[DFT-r2SCAN] LaSc (space group P4/mmm): size of the Sc NMR quadrupolar coupling C_Q = 7.89 MHz, highest pure quadrupole resonance frequency of scandium = 1.69 MHz